ScNi2–Si(111) interface | r2SCAN | interfacial energy γ -0.36 J/m^2
CoSi2–diamond(100) interface | r2SCAN | interfacial energy γ 2.94 J/m^2
Zr2Pd–InAlAs2(110) interface | r2SCAN | interfacial energy γ -0.08 J/m^2
ZrSi2–AlGaN2(000-1) interface | r2SCAN | interfacial energy γ 0.50 J/m^2
Y5Ge3–Si(100) interface | r2SCAN | interfacial energy γ 0.328 J/m^2
TiGa3–H-terminated diamond(100) interface | r2SCAN | interfacial energy γ 1.47 J/m^2
CrB–β-Ga2O3(100) interface | r2SCAN | interfacial energy γ 2.08 J/m^2
LaGe–N-terminated diamond(110) interface | r2SCAN | interfacial energy γ 4.34 J/m^2
Nb3Ga–3C-SiC(110) interface | r2SCAN | interfacial energy γ 1.52 J/m^2
HfNi2Ga on CdZnTe2(110) | r2SCAN | interfacial energy γ 0.57 J/m^2
NbAu2–c-BN(001) interface | r2SCAN | interfacial energy γ 4.24 J/m^2
Nb3Au2–GaP(100) interface | r2SCAN | interfacial energy γ -0.33 J/m^2
Ni2B–GaAs(100) interface | r2SCAN | interfacial energy γ 1.50 J/m^2
ScSi–InP(100) interface | r2SCAN | interfacial energy γ -1.20 J/m^2
W–F-terminated diamond(100) interface | r2SCAN | interfacial energy γ 0.08 J/m^2